First-principles data

Within diffusion Monte Carlo on cohesion (with LDA's fixed nodes, against r2SCAN+rVV10), B4F8O5Sb2 [P1] is found to have a ΔE_coh (DMC − DFT) of -0.11 eV per atom.
Within diffusion Monte Carlo on cohesion (with LDA's fixed nodes, against r2SCAN), Ba2Sr(BO3)2 [C2/m] is found to have a ΔE_coh (DMC − DFT) of -0.10 eV per atom.